Calculated properties

crystal & space group & method & remark & result \\
\hline
diaspore (AlO(OH)) & Pnma & HSE06+D3 & - & conventional cell volume 114.7 Å³; number of formula units Z 4 \\
Ca4PBiO & I4mm & r2SCAN & - & conventional cell volume (14 atoms) 341.4 Å³ \\
cubic antiperovskite Mg3PN & - & r²SCAN+rVV10 & - & conventional cell volume 71.20 Å³; number of formula units Z 1; volume per atom 14.24 Å³ \\
4H-zinc sulfide & P63mc & Stillinger-Weber (force field) & - & conventional cell volume (Z = 4) 157.9 Å³ \\
Ga5N2P2Sb & R3m & HSEsol & - & conventional cell volume (hexagonal axes) 527.2 Å³; number of atoms in the cell 30; volume per atom 17.57 Å³ \\
tin diselenide & C2/m & MACE-MPA-0+D3(BJ) (machine-learned potential) & - & conventional cell volume (18 atoms) 465.8 Å³ \\
Ba2Au5Sb2As & P-4m2 & MACE-MPA-0 (machine-learned potential) & - & conventional cell volume 272.1 Å³; number of formula units Z 1; volume per atom 27.21 Å³ \\
Nb3Se5Cl7 & P21/m & r²SCAN0 & - & conventional cell volume 811.2 Å³; number of formula units Z 2; volume per atom 27.04 Å³ \\
MnSi & Pm-3m & PBE & - & conventional cell volume 21.86 Å³; number of atoms in the cell 2 \\
CsBiCl6 & R-3m & r²SCAN+rVV10 & - & conventional cell volume (hexagonal axes, 24 atoms) 743.0 Å³; volume per atom 30.96 Å³ \\
Rb2NpW3O12 & R-3m & r2SCAN & - & conventional cell volume (hexagonal axes) 879.1 Å³; number of formula units Z 3 \\
rock-salt zinc oxide & Fm-3m & LAK & - & conventional cell volume 80.89 Å³; number of atoms in the cell 8 \\
Ra2VO3F3 & Cm & r2SCAN & - & conventional cell volume (18 atoms) 297.2 Å³ \\
Ag5BrI4 & I4/mmm & CHGNet 0.3.0+D3(BJ) (machine-learned potential) & - & conventional cell volume 535.0 Å³; number of formula units Z 2 \\
La2NiCu & P21/m & SevenNet-0 (machine-learned potential) & doubtful: it relaxed to a cell whose proportions differ from the given one's by over 8% & conventional cell volume 192.0 Å³; number of formula units Z 2 \\
MgGe4Te5 & R-3m & r²SCAN+rVV10 & - & conventional cell volume (hexagonal axes, 30 atoms) 789.0 Å³ \\